DFT results

tetragonal Sc3Ag2Zn [P4/mmm] / DFT-PBEsol / lowest optical-branch frequency at the BZ center (negative for an imaginary mode): 80.12 cm⁻¹
tetragonal Ti5FeSb2 [I4/mcm] / DFT-r2SCAN / Fermi-level density of states: 0.92 per eV per atom
BC8 silicon, substitutional Nb impurity, substituted fraction x = 1/64 / DFT-PBEsol / energy of substitution: 1.3 eV
orthorhombic Bi3AlO6 [Cmc21] / r2SCANh / volume per atom: 15 A^3/atom
rhombohedral Si4GeSn3 [R3m], +2% (0001) biaxial strain / PET-OMAD-S (machine-learned potential) (remark: without LO-TO splitting) / highest optical phonon frequency at Γ: 442 cm⁻¹
CaLa2Pt2 [P4/mbm] / DFT-r2SCAN / density of states at the Fermi level with spin-orbit coupling: 0.77 per eV per atom / cohesion energy calculated with SO coupling: 5.01 eV/atom
cubic GaAl3P4 [P-43m] / a fit to the RPA's screening (on r2SCAN's bands) / screening parameter: 1.21 Å⁻¹
orthorhombic InGa4S5 [Pnnm] / r2SCAN+rVV10 / ρ_calc: 4.11 g/cm³ / energy above the convex hull of competing phases: 19 meV atom⁻¹ / cohesive energy: 3.76 eV/atom
rhombohedral zinc silicon nitride [R-3m] / PET-OMat-S+D3(BJ) (machine-learned potential) / lowest optical-branch frequency at the BZ center (negative for an imaginary mode): 100.1 cm⁻¹
monoclinic NbIrSe4 [Cm] / r2SCAN+rVV10 and r2SCAN (remark: signs depend on the cell's orientation) / piezo constant e31: 0.06 C/m² / piezo constant e32: 0.10 C/m² / piezo constant e33: -0.01 C/m² / piezo constant e35: 0.15 C/m²
monoclinic CuTiTeO6 [C2/c] / r2SCAN+U / calculated Eg: 1.9 eV
P-3m1 SrMg2Sb2(0001) on I4/mmm Bi2O2Se(103) / r2SCAN+rVV10 / work per unit area to separate the interface into two free surfaces: 0.89 J m-2 / minimum interfacial distance: 1.97 Å
SrIn2Sn2 [P-3m1] / DFT-r2SCAN / absolute value of the nuclear quadrupole coupling constant of indium: 57.5 MHz / highest nuclear quadrupole resonance frequency of indium: 9.58 MHz / electric field gradient Vzz at Sn: -2.79 ×10²¹ V/m² / EFG asymmetry parameter η at the Sn site: 0.00
monoclinic Ba8RhPt2Ag [P2/m] / DFT-r2SCAN / Ba 5d contribution to N(EF) in states per eV per Ba atom: 0.33 / Rh 4d contribution to N(EF) in states per eV per Rh atom: 0.081 / Pt 5d contribution to N(EF) in states per eV per Pt atom: 0.035 / Ag 4d contribution to N(EF) in states per eV per Ag atom: 0.007
tetragonal Hg3BeSe4 [I-42m] / DFT-HSE06 / formation energy from the elements: -0.4 eV/atom
trigonal HgZn5S5Se [P3m1], -1.6% [0001] uniaxial strain / DFT-HSE06 / volume per atom: 21 A^3/atom
tetragonal CrCu2ZnN [P4/mmm] / DFT-PBEsol / volume per atom: 11 A^3/atom
tetragonal Fe2Co2NiIrAl2 [P-4m2] / r2SCAN + spin-orbit coupling / magnetization due to electron spin: 1.25 T
monoclinic Al(SO4)(OH) [C2/c] / DFT-r2SCAN / Froehlich coupling parameter of the electron polaron: 2.14 / polaronic binding energy of a conduction electron: 191 meV / electron effective mass including polaronic renormalisation: 0.75 m₀ / hole–LO-phonon Fröhlich coupling αh: 5.26 / polaron binding energy for holes: 500 meV / average LO phonon energy: 87 meV
orthorhombic Ta5Nb [Cmmm] / DFT-r2SCAN / Ta 5d orbital occupancy per atom: 4.0 / tantalum 5d band centre (filled states only, Fermi level at zero): -1.69 eV / Nb 4d orbital occupancy per atom: 4.3 / niobium 4d band centre (filled states only, Fermi level at zero): -1.70 eV
monoclinic germanium monosulfide [P21/m], temperature: 300 K / r2SCAN+rVV10 / wavenumber below which vibrational modes carry 50% of the heat current: 52 cm⁻¹ / wavenumber below which vibrational modes carry 90% of the heat current: 135 cm⁻¹
monoclinic AuInAs2 [C2/m] / DFT-r2SCAN / elastic constant C46: -8.8 GPa
monoclinic PbCo(PO4)2 [C2/m] / r2SCAN+U / ρ_calc: 5.14 g/cm³ / DFT+SOC formation energy: -1.913 eV/atom
rhombohedral LiNbO3(11-20) deposited on trigonal Te(10-10) / r2SCAN+rVV10 / work per unit area to separate the interface into two free surfaces: 0.300 J m-2 / minimum interfacial distance: 2.72 Å / interface dipole potential step ΔV: 0.444 eV
trigonal SrMoSbO6 [P-31c] / r2SCAN+U / energy above hull (E_hull): 89 meV atom⁻¹ / ρ_calc: 5.13 g/cm³ / DFT+SOC formation energy: -2.230 eV/atom
cubic Sr2CoNbO6 [Fm-3m] / a search for hops corrected in HSE06 (with a learned potential, which alone relaxed some or all structures) / HSE06 migration barrier of interstitial Cu along the lowest-energy path: 1.31 eV
Ca2I3Cl [C2/m] / r2SCAN+rVV10 / mh* (8° from a): 1.4 m₀ / mh* (∥ b): 2.0 m₀ / valence-band hole effective mass at an angle of 8° to the reciprocal axis c*: 7.4 m₀
orthorhombic BaCaCdS3 [Cmcm] / DFT-PBEsol / mean electronic dielectric constant ε∞: 5.611 / static refractive index n(0) averaged over directions: 2.369
monoclinic PtSi3C3Sn [Pm] / HLE17 / electronic DOS in a window of about ±0.2 eV centered on the Fermi energy: 0.182 states/eV per atom
triclinic C12H16O7 [P-1] / r2SCAN+rVV10 / C 2p orbital occupancy per atom: 2.6 / centre of gravity of the occupied C 2p states with respect to the top of the valence band: -5.15 eV / H 1s orbital occupancy per atom: 0.7 / centre of gravity of the occupied H 1s states with respect to the top of the valence band: -4.94 eV / O 2p orbital occupancy per atom: 4.4 / centre of gravity of the occupied O 2p states with respect to the top of the valence band: -3.93 eV
tetragonal MnFeAl2 [I-4m2] / DFT-r2SCAN / electronic DOS in a window of about ±0.4 eV centered on the Fermi energy: 0.494 states/eV per atom / DOS spin polarization near EF: -56.66 % / largest on-site spin moment: 3.183 Bohr magnetons
hexagonal CeNbGe3 [P63/mmc] / DFT-r2SCAN / net spin moment: 0.0 μB/atom